First-principles data

| formula | symmetry | theory | magnetic moment per formula unit [μB] |
|---|---|---|---|
| KSi$_4$Se$_{10}$H$_3$ | P$\bar{1}$ | r²SCAN+rVV10 | 0.00 |